At the r²SCAN level, CoRh₂ intermetallic [P4/nmm] shows a field gradient Vzz (Co) of 1.66 ×10²¹ V/m², a field gradient's asymmetry (Co) of 0.00, a quadrupole coupling size (Co) of 16.8 MHz and a highest NQR line (Co) of 3.61 MHz.